DFT results

The (010) surface of lammerite (Cu3(AsO4)2) (space group P21/c) (ending in 2 O over Cu) was studied in r²SCAN, where its depth of empty surface states below the conduction band minimum equals 0.23 eV and its azimuthally averaged tensile surface stress equals 1.0 N/m.